Computed values

(100)-oriented monoclinic CoCuN4Sr4 surface (C2/m, monoclinic), 12.4 Å slab | DFT (r2SCAN) | surface energy per unit area 0.71 J m⁻²
(110)-oriented tetragonal B4LaOs4 surface (P4_2/n, tetragonal) | r2SCAN+rVV10 | surface energy per unit area 2.57 J m⁻²
(11-20)-oriented rhombohedral CGePbSi surface (R3m, rhombohedral), 5.8 Å slab | PET-OMat-S (machine-learned potential) | surface energy per unit area 0.90 J m⁻²
(11-20)-oriented rhombohedral AcGaO3 surface (R-3c, rhombohedral) | DFT (r2SCAN) | surface energy per unit area 1.27 J m⁻²
(01-18)-oriented rhombohedral AsHgInTe surface (R3m, rhombohedral) | DFT-PBE | surface energy per unit area 0.24 J m⁻²
(001)-oriented tetragonal Ca2OSnSr surface (P4/mmm, tetragonal) | DFT (r2SCAN) | surface energy per unit area 0.92 J m⁻²
(102)-oriented tetragonal CdCu2I4 surface (I-42m, tetragonal) | r2SCAN+rVV10 | surface energy per unit area 0.27 J m⁻²
(10-1)-oriented monoclinic Cl5SiY surface (C2/m, monoclinic) | r2SCAN+D4 | surface energy per unit area 0.14 J m⁻²
(10-14)-oriented rhombohedral La2LiO6V surface (R-3, rhombohedral) | DFT (r2SCAN) | surface energy per unit area 0.93 J m⁻²
(110)-oriented cadmium telluride surface, 11.7 Å slab | DFT-PBE | surface energy per unit area 0.21 J m⁻²
Nb12AlGe2Te (Fm-3), (331) surface | DFT-PBEsol | surface energy per unit area 2.13 J m⁻²
(111)-oriented orthorhombic In3Pt surface (Cmce, orthorhombic) | DFT-PBE | surface energy per unit area 0.54 J m⁻²
(11-20)-oriented rhombohedral Al2PSb surface (R3m, rhombohedral), 8.3 Å slab | DFT (r2SCAN) | surface energy per unit area 0.65 J m⁻²
(01-18)-oriented rhombohedral La3Li2Rh7 surface (R-3m, rhombohedral) | DFT (r2SCAN) | surface energy per unit area 1.33 J m⁻²
(001)-oriented monoclinic Cu2GaPt3 surface (C2/m, monoclinic) | DFT (r2SCAN) | surface energy per unit area 1.02 J m⁻²
(0001)-oriented hexagonal AgLi2P surface (P6_3/mmc, hexagonal), 11.5 Å slab | DFT (r2SCAN) (remark: doubtful: it includes the strain energy of another functional's geometry) | surface energy per unit area 0.51 J m⁻²
LiMgPtIn (F-43m), (111) surface | r2SCAN+rVV10 | surface energy per unit area 1.11 J m⁻²
(010)-oriented orthorhombic Ge3LiSr2 surface (Pnnm, orthorhombic), 5.9 Å slab | DFT (r2SCAN) (remark: doubtful: it includes the strain energy of another functional's geometry) | surface energy per unit area 0.41 J m⁻²
(100)-oriented antiperovskite InLa3O surface | r2SCAN+rVV10 | surface energy per unit area 1.07 J m⁻²
(0001)-oriented α-scandium surface, 10.2 Å slab | DFT-PBEsol | surface energy per unit area 1.39 J m⁻²
(010)-oriented orthorhombic CN2Ta2W surface (Amm2, orthorhombic), 4.4 Å slab | PET-MAD-S 1.6 (machine-learned potential) | surface energy per unit area 3.50 J m⁻²
(112)-oriented tetragonal Ga2Zr surface (P4/nmm, tetragonal) | DFT (r2SCAN) | surface energy per unit area 1.34 J m⁻²
(210)-oriented antiperovskite manganese copper nitride surface (Pm-3m, cubic) | DFT (r2SCAN) | surface energy per unit area 1.81 J m⁻²
(0001)-oriented hexagonal La5Pb3Se surface (P6_3/mcm, hexagonal) | DFT-PBE | surface energy per unit area 0.80 J m⁻²
wurtzite ZnSe (P63mc), (10-10) surface, 6.9 Å film | MACE-MPA-0 (machine-learned potential) | surface energy per unit area 0.28 J m⁻² [experiment: ZnSe (F-43m): surface energy 0.6 J/m² ((110) face, fracture energy, fracture experiments)]
CoN (F-43m), (110) surface, 7.5 Å film | vdW-DF-cx (remark: doubtful: it includes the strain energy of another functional's geometry) | surface energy per unit area 1.68 J m⁻²
NaHS (P21/m), (010) surface, 9.0 Å film | DFT (r2SCAN) | surface energy per unit area 0.32 J m⁻²
(111)-oriented orthorhombic PdZr surface (Cmcm, orthorhombic) | DFT (r2SCAN) | surface energy per unit area 1.60 J m⁻²
(100)-oriented tetragonal Al4CuPt surface (I422, tetragonal), 9.1 Å slab | revPBE (remark: doubtful: it includes the strain energy of another functional's geometry) | surface energy per unit area 1.44 J m⁻²
AcGaSi (Pmma), (110) surface | DFT (r2SCAN) | surface energy per unit area 0.92 J m⁻²
(100)-oriented orthorhombic IrMgMn2 surface (Ama2, orthorhombic), 9.0 Å slab | MACE-MPA-0 (machine-learned potential) (remark: not the ground state) | surface energy per unit area 1.27 J m⁻²
(001)-oriented orthorhombic palladium monogermanide surface | r2SCAN+rVV10 (remark: perhaps lowered by a distortion) | surface energy per unit area 1.31 J m⁻²